Calculated properties

* hexagonal NbNi$_{7}$ (No. 187): SevenNet-l3i5 (machine-learned potential) unit-cell volume (Z = 1) 92.12 Å³
* orthorhombic InGa$_{2}$As$_{3}$ (No. 20): HSE06 unit-cell volume (24 atoms) 592.2 Å³, volume per atom 24.67 Å³